Within GGA-PBEsol, BeZnTe₂ (#26) is found to have a cell volume of 199.1 Å³ and a number of formula units Z of 2.

MnW₃B₈ (#69) was studied in HISS (remark: not the ground state), where its cell volume (Z = 4) equals 412.0 Å³.

Within PET-OMat-S (machine-learned potential), B₂CS (#160) is found to have a unit cell volume (hexagonal axes, 12 atoms) of 109.0 Å³.

Within GGA-PBEsol, ZrVN₂ (#164) is found to have a unit cell volume of 41.14 Å³, a number of atoms in the cell of 4 and a volume per atom of 10.28 Å³.

Within r²SCAN, ThAg₂ (#191) is found to have a cell volume V of 68.67 Å³ and a number of atoms in the cell of 3.

Within r2SCAN+rVV10, ScTiH₄ (#123) is found to have a cell volume V of 48.18 Å³ and a number of atoms in the cell of 6.

Ta₄C (#141) was studied in HSE, where its volume of the conventional unit cell (20 atoms) equals 311.5 Å³ and its volume per atom equals 15.57 Å³.

Within SevenNet-0 (machine-learned potential), PbCuTiO4 (I4mm) is found to have a unit cell volume (Z = 2) of 186.3 Å³.

MnRu2Ga3 (P4/nmm) was studied in r²SCAN, where its volume of the unit cell (Z = 2) equals 164.0 Å³ and its volume per atom equals 13.67 Å³.

Ba₂TeH₂ (#139) was studied in PET-OMAD-S (machine-learned potential), where its cell volume V (10 atoms) equals 257.0 Å³ and its volume per atom equals 25.70 Å³.

Within GGA-PBEsol, In2B2PAs3 (Cm) is found to have a cell volume (16 atoms) of 309.6 Å³.

Within r²SCAN, AgZnGaSe₃ (#8) is found to have a cell volume (12 atoms) of 290.0 Å³ and a volume per atom of 24.17 Å³.

Within GGA-PBEsol, Cd2SSe (P3m1) is found to have a cell volume V (4 atoms) of 105.9 Å³.

Within PET-OMat-S (machine-learned potential), Li₂PdAl (#216) is found to have a volume of the conventional unit cell of 226.7 Å³, a number of atoms in the cell of 16 and a volume per atom of 14.17 Å³.

InGa₂AlAs₄ (#160) was studied in GGA-PBE, where its unit-cell volume (hexagonal axes) equals 603.7 Å³ and its number of formula units Z equals 3.

NaLiS (#216) was studied in GGA-PBEsol, where its unit cell volume equals 232.8 Å³ and its number of formula units Z equals 4.

Within GGA-PBE, In₄PAs₂Sb (#38) is found to have a unit cell volume of 487.7 Å³ and a number of formula units Z of 2.

Within HSE, Ca2ZnO3 (Cmc21) is found to have a cell volume V (24 atoms) of 354.2 Å³.

pyrite-type PdS2 (Pa-3) was studied in PET-MAD-S 1.6 (machine-learned potential), where its volume of the conventional unit cell equals 208.6 Å³ and its number of atoms in the cell equals 12.

ZnIn₅Sn₂O₁₂ (#24) was studied in r²SCAN, where its conventional cell volume equals 1031 Å³ and its number of formula units Z equals 4.

Within r²SCAN, BaCd₂Tl₂ (#139) is found to have a unit cell volume (Z = 2) of 305.4 Å³ and a volume per atom of 30.54 Å³.

zinc-blende CdTe (#216) was studied in PBE+D3, where its unit-cell volume (8 atoms) equals 276.7 Å³.

Within r²SCAN, Pu₂O₂S (#164) is found to have a conventional cell volume (Z = 1) of 88.59 Å³.

BaMn₂O₄ (#14) was studied in r2SCAN+U, where its cell volume (Z = 2) equals 199.6 Å³.

MgCd4Se5 (I-4) was studied in r²SCAN, where its unit-cell volume equals 565.9 Å³, its number of atoms in the cell equals 20 and its volume per atom equals 28.30 Å³.

Fe₅Ir₇ (#65) was studied in r²SCAN, where its volume of the conventional unit cell equals 321.6 Å³, its number of atoms in the cell equals 24 and its volume per atom equals 13.40 Å³.

Within PET-MAD-S 1.6 (machine-learned potential), Cs₂PtCl₃F₃ (#42) is found to have a cell volume V of 936.5 Å³, a number of atoms in the cell of 36 and a volume per atom of 26.01 Å³.

Within r²SCAN, Co2SbAsS2 (P21) is found to have a cell volume (12 atoms) of 185.8 Å³.

rhombohedral KNbO3 (R3m) was studied in r2SCAN+rVV10, where its cell volume (hexagonal axes) equals 193.0 Å³ and its number of formula units Z equals 3.

Rb₃AgMnO₄ (#15) was studied in PBE+U, where its unit cell volume equals 775.4 Å³ and its number of atoms in the cell equals 36.

Within r2SCAN+rVV10, V₁₄Mo₁₄O₇₆Te (#146) is found to have a volume of the unit cell (hexagonal axes, Z = 3) of 4394 Å³ and a volume per atom of 13.95 Å³.

Within r²SCAN, K3Ta2AsS11 (Cc) is found to have a conventional cell volume (Z = 4) of 1738 Å³.